Calculated properties

According to r2SCAN meta-GGA, Fe₄Zr₄Si₇ (#139) has a largest atom-resolved magnetic moment of 1.73 Bohr magnetons, a μ_0M_s of 0.00 T, an absolute value of the spin polarization at E_F of 0.00 % and a FM stabilisation energy against the most favourable competing order of -44 meV per magnetic atom.
At the r²SCAN+rVV10 level, Ta₃MnSe₆ (#182) shows a largest atom-resolved magnetic moment of 4.18 Bohr magnetons, a μ_0M_s of 0.25 T, an absolute value of the spin polarization at E_F of 41 % and a FM stabilisation energy against the most favourable competing order of 8 meV per magnetic atom.
At the r²SCAN+U+rVV10 level, VMg₂Br₆ (#12) shows a largest atom-resolved magnetic moment of 2.58 Bohr magnetons, a μ_0M_s of 0.00 T and a FM stabilisation energy against the most favourable competing order of -6 meV per magnetic atom.
According to r2SCAN meta-GGA, Ti3Si (I-42m) (remark: the magnetic order is undecided) has a largest atom-resolved magnetic moment of 0.36 Bohr magnetons, a μ_0M_s of 0.00 T and an absolute value of the spin polarization at E_F of 0.00 %.
At the r2SCAN meta-GGA level, AlGa₂Fe₆ (#164) shows a largest atom-resolved magnetic moment of 2.78 Bohr magnetons, a μ_0M_s of 1.56 T, an absolute value of the spin polarization at E_F of 65 % and a FM stabilisation energy against the most favourable competing order of 35 meV per magnetic atom.
According to r2SCAN meta-GGA, Cd₅Nb₃Ti₂ (#38) has a largest atom-resolved magnetic moment of 0.66 Bohr magnetons, a μ_0M_s of 0.00 T, an absolute value of the spin polarization at E_F of 0.00 % and a FM stabilisation energy against the most favourable competing order of -12 meV per magnetic atom.
At the r2SCAN meta-GGA level, Co₅MnN₂ (#65) shows a largest atom-resolved magnetic moment of 3.76 Bohr magnetons, a μ_0M_s of 0.00 T, an absolute value of the spin polarization at E_F of 0.00 % and a FM stabilisation energy against the most favourable competing order of -22.2 meV per magnetic atom.
At the r²SCAN+U level, RuFeCs₄O₆ (#5) (remark: the magnetic order is undecided) shows a largest atom-resolved magnetic moment of 3.71 Bohr magnetons, a μ_0M_s of 0.19 T and a FM stabilisation energy against the most favourable competing order of -11 meV per magnetic atom.
According to r2SCAN meta-GGA, GaMn₄Sb (#187) has a largest atom-resolved magnetic moment of 3.76 Bohr magnetons, a μ_0M_s of 0.00 T, an absolute value of the spin polarization at E_F of 0.00 % and a FM stabilisation energy against the most favourable competing order of -63 meV per magnetic atom.
According to r²SCAN+U, Mn2FeO5 (Cmcm) has a largest atom-resolved magnetic moment of 3.87 Bohr magnetons, a μ_0M_s of 0.26 T, an absolute value of the spin polarization at E_F of 100 % and a FM stabilisation energy against the most favourable competing order of -48 meV per magnetic atom.
According to r2SCAN meta-GGA, RuPdYO₅ (#55) has a largest atom-resolved magnetic moment of 1.11 Bohr magnetons, a μ_0M_s of 0.00 T and an absolute value of the spin polarization at E_F of 0.00 %.
At the r2SCAN meta-GGA level, Ir₂CaO₅ (#2) shows a largest atom-resolved magnetic moment of 0.42 Bohr magnetons, a μ_0M_s of 0.00 T and a FM stabilisation energy against the most favourable competing order of -11.3 meV per magnetic atom.
At the r2SCAN meta-GGA level, Mn₆GeSi (#123) shows a largest atom-resolved magnetic moment of 3.55 Bohr magnetons, a μ_0M_s of 0.26 T, an absolute value of the spin polarization at E_F of 70 % and a FM stabilisation energy against the most favourable competing order of -193 meV per magnetic atom.
At the r²SCAN+U level, CrSbO₄ (#109) shows a largest atom-resolved magnetic moment of 2.41 Bohr magnetons, a μ_0M_s of 0.00 T and a FM stabilisation energy against the most favourable competing order of -9 meV per magnetic atom.
At the r2SCAN meta-GGA level, In₁₄Co₇Zr₉ (#225) shows a largest atom-resolved magnetic moment of 1.78 Bohr magnetons, a μ_0M_s of 0.05 T, an absolute value of the spin polarization at E_F of 13 % and a FM stabilisation energy against the most favourable competing order of 9 meV per magnetic atom.
At the r2SCAN meta-GGA level, Cr4SnS8 (F-43m) shows a largest atom-resolved magnetic moment of 2.67 Bohr magnetons, a μ_0M_s of 0.00 T and a FM stabilisation energy against the most favourable competing order of -6 meV per magnetic atom.
According to r2SCAN meta-GGA, AgPt₂Ni (#166) has a largest atom-resolved magnetic moment of 1.14 Bohr magnetons, a μ_0M_s of 0.00 T, an absolute value of the spin polarization at E_F of 0.00 % and a FM stabilisation energy against the most favourable competing order of -25.6 meV per magnetic atom.
At the r2SCAN meta-GGA level, Co₉Ta₂Ti (#123) shows a largest atom-resolved magnetic moment of 1.43 Bohr magnetons, a μ_0M_s of 0.53 T and an absolute value of the spin polarization at E_F of 91 %.
According to r²SCAN+U, Fe8Ti3O18 (C2/m) has a largest atom-resolved magnetic moment of 3.94 Bohr magnetons, a μ_0M_s of 0.00 T and a FM stabilisation energy against the most favourable competing order of -185 meV per magnetic atom.
According to r2SCAN meta-GGA, Mo₂SrO₅ (#160) has a largest atom-resolved magnetic moment of 1.00 Bohr magnetons, a μ_0M_s of 0.00 T and an absolute value of the spin polarization at E_F of 0.00 %.
According to r2SCAN meta-GGA, FeLaSiH (#123) has a largest atom-resolved magnetic moment of 2.48 Bohr magnetons, a μ_0M_s of 0.00 T, an absolute value of the spin polarization at E_F of 0.00 % and a FM stabilisation energy against the most favourable competing order of -43 meV per magnetic atom.
According to DFT (PBEsol), DyLu2Co9 (R-3m) (remark: 4f moments left out) has a largest atom-resolved magnetic moment of 1.47 Bohr magnetons, a μ_0M_s of 0.76 T, an absolute value of the spin polarization at E_F of 65 % and a FM stabilisation energy against the most favourable competing order of 16 meV per magnetic atom.
At the r2SCAN meta-GGA level, Zr4H (P3m1) (remark: the magnetic order is undecided) shows a largest atom-resolved magnetic moment of 0.06 Bohr magnetons, a μ_0M_s of 0.03 T and an absolute value of the spin polarization at E_F of 13 %.
At the r2SCAN meta-GGA level, CoMnN2 (R3m) shows a largest atom-resolved magnetic moment of 2.06 Bohr magnetons, a μ_0M_s of 0.00 T and an absolute value of the spin polarization at E_F of 65 %.